DFT results

Within PBEsol, Mn3AuN (manganese gold nitride) (P-4m2) is found to have a 589 nm reflectivity of 54.44 %, an index of refraction at 589 nm of 3.464, an index of refraction at 193 nm of 1.513 and an imaginary refractive index (193 nm) of 2.296. ZnHgSSe (P2/m) was studied in r²SCAN, where its 589 nm reflectivity equals 28.10 %, its index of refraction at 193 nm equals 1.271 and its imaginary refractive index (193 nm) equals 1.932. Measurements on ZnS (F-43m) find a refractive index of 2.26 (infrared ATR material). Within PBEsol, rock-salt ZnS (Fm-3m) is found to have a 589 nm reflectivity of 30.75 %, an index of refraction at 589 nm of 3.489, an imaginary refractive index (589 nm) of 0.008, an index of refraction at 193 nm of 1.466 and an imaginary refractive index (193 nm) of 2.413. Within PBEsol, the Ca-Ag compound CaAg2 (P6/mmm) is found to have a 589 nm reflectivity of 67.60 %, an index of refraction at 589 nm of 1.798, an imaginary refractive index (589 nm) of 3.791, an index of refraction at 193 nm of 0.963 and an imaginary refractive index (193 nm) of 1.408. Within rMS-RPBEl, HfTiP (hafnium titanium phosphide) (P-62m) (under uniaxial strain of +1% in the [11-20] direction, other dimensions fixed) is found to have a 589 nm reflectivity of 62.16 %, an index of refraction at 589 nm of 2.881, an imaginary refractive index (589 nm) of 3.923, an index of refraction at 193 nm of 2.169 and an imaginary refractive index (193 nm) of 2.278. Within r2SCAN+D3(BJ), tantalum disulphide (R-3m) (under 4 GPa) is found to have a 589 nm reflectivity of 41.70 %, an index of refraction at 589 nm of 1.689, an imaginary refractive index (589 nm) of 2.087, an index of refraction at 193 nm of 2.756 and an imaginary refractive index (193 nm) of 1.969. Within LAK, the Hf-Ir-Au-Al compound Hf3IrAu2Al3 (P-62m) (under 12 GPa) is found to have a 589 nm reflectivity of 49.20 %, an index of refraction at 589 nm of 3.223, an imaginary refractive index (589 nm) of 2.747, an index of refraction at 193 nm of 1.938 and an imaginary refractive index (193 nm) of 1.967. As measured, As2SSe2 (amorphous) at ambient pressure has a refractive index of 2.7 (at 1550 nm). Within r2SCAN+D3(BJ), As2SSe2 (C2/m) (under 1 GPa) is found to have a 589 nm reflectivity of 48.15 %, an index of refraction at 589 nm of 4.795, an imaginary refractive index (589 nm) of 1.846, an index of refraction at 193 nm of 1.238 and an imaginary refractive index (193 nm) of 2.058. Within OFR2, Lu2FeIn (P4/mmm) (on the lattice of Sc2FeIn) is found to have a 589 nm reflectivity of 47.76 %, an index of refraction at 589 nm of 3.413, an imaginary refractive index (589 nm) of 2.581, an index of refraction at 193 nm of 1.412 and an imaginary refractive index (193 nm) of 2.231. V2SeS (Pmc2_1) was studied in MS-B86bl, where its 589 nm reflectivity equals 48.88 %, its index of refraction at 589 nm equals 3.319, its imaginary refractive index (589 nm) equals 2.705, its index of refraction at 193 nm equals 2.002 and its imaginary refractive index (193 nm) equals 2.316. Within HSE06+BSE, magnesium telluride (Fm-3m) (+0.5% strain applied along the [001] axis) is found to have a 589 nm reflectivity of 29.98 % and an index of refraction at 589 nm of 3.420.